[PBEsol+SOC] gadolinium trihydride (GdH3) (P6_3/mmc, #194), +2% biaxial strain parallel to (0001): magnetic moment per atom = 1.7 μ_B/atom
[PBEsol+SOC] TiMnCoGa (F-43m, #216), -1.6% biaxial strain parallel to (001): magnetic moment per atom = 0.2 μ_B/atom
[r²SCAN+rVV10] Cs2NiF5 (P4/mmm, #123), uniaxial strain ∥ [001]: -1.2%: magnetic moment per atom = 0.0 μ_B/atom
[PBEsol] Mn3Ga4 (R-3m, #166), (10-11) face, 3.5 Å thick film: magnetic moment per atom = 1.3 μ_B/atom